Computed values

wurtzite MgSe (P63mc) by DFT (LDA) → electron effective mass 0.18 m0
thallium lead antimonide (Tl2PbSb) (P4/nmm) by DFT (r2SCAN) → cell volume per atom 31.2 Å³ per atom
B1 zirconium carbide by AM05 → density of states within about 0.4 eV of the Fermi energy 0.166 states/eV per atom
aluminum-doped 4H-SiC with a doping concentration of 10^18 cm⁻³, grown at 2025 °C, an anion share of 1 and a hydrogen pressure of 10^−0.5 bar by r²SCAN (remark: hydrogen from H2 or its compound with the anion, whichever gives it the lower chemical potential; in holes, at the solubility limit) → base-10 logarithm of the doping limit per cm³ 20.50